Simulation summary

When β-Ag2Te in P21/c is calculated with DFT-r2SCAN, the volume of the unit cell is 276.6 Å³ and the number of formula units Z is 4.
We ran DFT-r2SCAN on Sr₄S₃ in P3̄m1, trigonal and found that its volume of the unit cell is 2445 Å³ and its number of atoms in the cell is 77.
We ran DFT (LDA) on TaRe in Pm-3m and found that its volume of the unit cell (2 atoms) is 31.27 Å³.
When Ag₂NaInBr₄ in P2/m, monoclinic is calculated with DFT-r2SCAN, the volume of the unit cell (8 atoms) is 221.2 Å³.
We ran DFT-r2SCAN on NaCrSe₂ in R3̄m, rhombohedral and found that its volume of the unit cell (hexagonal axes, 12 atoms) is 247.7 Å³ and its volume per atom is 20.64 Å³.
We ran PET-OMAD-S (machine-learned potential) on CuAl₇ in R3̄m, rhombohedral and found that its volume of the unit cell (hexagonal axes) is 371.2 Å³, its number of formula units Z is 3 and its volume per atom is 15.47 Å³.
When layered LCO in R3̄m, rhombohedral is calculated with WC, the volume of the unit cell (hexagonal axes, Z = 3) is 95.76 Å³.
When wurtzite zinc sulphide in P6₃mc, hexagonal is calculated with DFT (LDA), the volume of the unit cell is 74.68 Å³ and the number of atoms in the cell is 4.
When platinum is calculated with DFT (LDA), the volume of the unit cell (4 atoms) is 58.85 Å³ and the volume per atom is 14.71 Å³.
When SrNa₂Se₂ in P3̄m1, trigonal is calculated with DFT-r2SCAN, the volume of the unit cell is 138.3 Å³, the number of atoms in the cell is 5 and the volume per atom is 27.65 Å³.
We ran DFT-PBEsol on SnPtS₂Te₂ in Imm2, orthorhombic and found that its volume of the unit cell (24 atoms) is 612.9 Å³.
When MgHgZn₄Te₆ in P3m1, trigonal is calculated with DFT (LDA), the volume of the unit cell is 355.7 Å³ and the number of atoms in the cell is 12.
When GaSc₂In₃N₆ in P3m1, trigonal is calculated with DFT-PBEsol, the volume of the unit cell (12 atoms) is 138.7 Å³.
We ran PBE+U on FeCo₃Ni₈O₁₆ in R3m, rhombohedral and found that its volume of the unit cell (hexagonal axes, 84 atoms) is 854.3 Å³ and its volume per atom is 10.17 Å³.
When Hg3Se2Te in Imm2 is calculated with Stillinger-Weber (force field), the volume of the unit cell is 358.8 Å³ and the number of formula units Z is 2.
We ran DFT (LDA) on W in P6/mmm and found that its volume of the unit cell (3 atoms) is 47.30 Å³.
We ran r2SCAN+rVV10 on CeTh2O6 in P-3m1 and found that its volume of the unit cell is 127.2 Å³ and its number of atoms in the cell is 9.
We ran DFT-HSE06 on KNaMgGeO₄ in I4̄, tetragonal and found that its volume of the unit cell is 226.9 Å³ and its number of atoms in the cell is 16.
We ran DFT (LDA) on NaBi in P4/mmm and found that its volume of the unit cell is 53.24 Å³ and its number of formula units Z is 1.
When α-BaZn2As2 in Pnma is calculated with DFT-HSE06, the volume of the unit cell (20 atoms) is 468.0 Å³.
We ran PBE+D3 on HgGaCl₄ in P1̄, triclinic and found that its volume of the unit cell (12 atoms) is 326.8 Å³.
We ran DFT-r2SCAN on ZrOsSn in P-62m and found that its volume of the unit cell (Z = 3) is 170.2 Å³.
When MgTa₂Sn in P4/mmm, tetragonal is calculated with optB86b-vdW, the volume of the unit cell (Z = 1) is 75.30 Å³.
We ran SCAN+rVV10 on Ti6PtIn in Pm-3 and found that its volume of the unit cell is 131.8 Å³ and its number of formula units Z is 1.
We ran DFT-r2SCAN on CdCr₅S₈ in I4̄m2, tetragonal and found that its volume of the unit cell is 525.8 Å³ and its number of formula units Z is 2.
When AgAsSe₃F₆ in C2/m, monoclinic is calculated with r2SCAN+rVV10, the volume of the unit cell (Z = 4) is 734.4 Å³.
We ran MACE-MPA-0 (machine-learned potential) on AlAsO4 in P1 and found that its volume of the unit cell is 402.2 Å³, its number of formula units Z is 4 and its volume per atom is 16.76 Å³.
When Mn₆AuZnN₂ in P4/mmm, tetragonal is calculated with SevenNet-0 (machine-learned potential), the volume of the unit cell (Z = 1) is 118.2 Å³.
When PZT 75/25 in I4mm, tetragonal is calculated with DFT-HSE06, the volume of the unit cell (40 atoms) is 566.4 Å³.
We ran DFT-r2SCAN on PaTcGe in P6̄2m, hexagonal and found that its volume of the unit cell (9 atoms) is 170.9 Å³ and its volume per atom is 18.99 Å³.
We ran vdW-DF2 on elemental silver and found that its volume of the unit cell is 80.80 Å³ and its number of atoms in the cell is 4.
When zirconium nitride fluoride in P2₁/c, monoclinic is calculated with r2SCANh, the volume of the unit cell (12 atoms) is 151.1 Å³.